[r2SCAN] Ag2Au3 in C2/m: volume of the unit cell (10 atoms) = 174.2 Å³, volume per atom = 17.42 Å³
[MACE-MPA-0 (machine-learned potential)] hP12-tungsten diboride in P6_3/mmc: volume of the unit cell = 111.7 Å³, number of atoms in the cell = 12, volume per atom = 9.310 Å³
[rev-vdW-DF2] NaLa2BiTeSe in P-3m1: conventional cell volume (12 atoms) = 393.5 Å³, volume per atom = 32.79 Å³
[r²SCAN+rVV10] TlCs3Br4 in P2/c: unit-cell volume = 705.3 Å³, number of formula units Z = 2
[OFR2] AlPSSe3 in P1: unit cell volume (6 atoms) = 149.0 Å³, volume per atom = 24.84 Å³
[r²SCAN0] scandium metaphosphate in Cc: cell volume (Z = 4) = 688.5 Å³
[PET-OMat-S (machine-learned potential)] La4BiAs2Te in P-1: conventional cell volume (16 atoms) = 520.6 Å³, volume per atom = 32.54 Å³
[r²SCAN+rVV10] ordered SnS0.5Se0.5 in Pmc2_1: conventional cell volume (8 atoms) = 207.6 Å³
[r2SCAN] Re2WCa2O12 in C2/c: volume of the conventional unit cell = 973.8 Å³, number of atoms in the cell = 68
[r2SCAN] ScCuLiF6 in P4_2nm: volume of the unit cell = 205.7 Å³, number of formula units Z = 2
[PBEsol+U] In2ZnS2TeSe in P1: cell volume = 184.6 Å³, number of formula units Z = 1, volume per atom = 26.38 Å³
[r2SCAN] LuGaB2O6 in R-3: unit-cell volume (hexagonal axes, Z = 3) = 297.4 Å³